First-principles data

tetragonal Mo2Nb2Ti (space group No. 139) by PET-OMat-S (machine-learned potential) (remark: without LO-TO splitting) => highest zone-center phonon frequency 225 cm-1
tetragonal Ba8HfO24Ti7 (space group No. 107) by DFT-HSE06 => computed band gap with spin-orbit coupling 3.34 eV
orthorhombic Cu4In4SSe7 (space group No. 44), -3.6% uniaxial strain along [010] by DFT-HSE06 => computed band gap 0.70 eV
orthorhombic CoGe4La2Rh (space group No. 38) by DFT-r2SCAN => log moment slope with log volume 7.09, hydrostatic bulk modulus 95.3 GPa
tetragonal Ga2Mn (space group No. 123), (100) surface plane by DFT-r2SCAN => surface energy 1.16 J/m2
Sc6CoZn3 (space group P21/m) by DFT-r2SCAN => plasma frequency 1.48 eV, rms Fermi velocity 1.60 ×10⁵ m/s, resistivity times mean free path 40.2 ×10⁻¹⁶ Ω m², lowest plasma frequency 1.32 eV, highest plasma frequency 1.62 eV, resistivity times mean free path along best axis 34.0 ×10⁻¹⁶ Ω m²
orthorhombic CaCl2·2H2O (space group No. 60) by r2SCAN+rVV10 => exfoliation energy 20.8 meV/Å², exfoliation energy 49 meV/atom, exfoliation energy without relaxing the layer 28.3 meV/Å², layer ionisation energy 8.21 eV
cubic IrRhSi (space group No. 216) by DFT-r2SCAN => electrons per atom (filled shells, Rh 4d) 8.4, band centre from the Fermi level (filled shells, Rh 4d) -2.60 eV, electrons per atom (filled shells, Ir 5d) 8.1, band centre from the Fermi level (filled shells, Ir 5d) -2.84 eV, electrons per atom (filled shells, Si 3p) 2.7, band centre from the Fermi level (filled shells, Si 3p) -4.60 eV
orthorhombic AmO9Sb3 (space group No. 63) by DFT-r2SCAN => hole mass (along c) 15 m_e
tetragonal Cu3O4Si (space group No. 121), (111) surface plane, O-terminated, with 2 Cu, 2 O, CuSi and O beneath by DFT-r2SCAN => work function 5.18 eV
orthorhombic Ba2HfN4Zr (space group No. 51) by DFT-r2SCAN => net magnetic moment 0.00 μB/atom
rhombohedral La6RhRu (space group No. 148) by DFT-r2SCAN => electrons per atom (filled shells, Rh 4d) 8.3, band centre from the Fermi level (filled shells, Rh 4d) -3.00 eV
Ni3Bi2Te2 (space group C2/m) by DFT-PBEsol => lowest optical phonon at the zone centre (negative if imaginary) 54.20 cm⁻¹
monoclinic BrSSc (space group No. 12) by BEEF-vdW => lowest optical phonon at the zone centre (negative if imaginary) 33.49 cm⁻¹
monoclinic iodine(III) chloride (space group No. 14), O_{Cl}, site 4e at 0.25 0.75 0.3, in equilibrium with the phases into which the crystal would decompose by r2SCAN+rVV10 with HSE06 band edges => formation energy with Fermi level in mid gap 1.79 eV
trigonal Ag10GaMg6 (space group No. 162) by DFT-r2SCAN => plasma frequency 6.55 eV, rms Fermi velocity 9.81 ×10⁵ m/s, resistivity times mean free path 11.9 ×10⁻¹⁶ Ω m², lowest plasma frequency 6.52 eV, highest plasma frequency 6.56 eV, resistivity times mean free path along best axis 11.8 ×10⁻¹⁶ Ω m²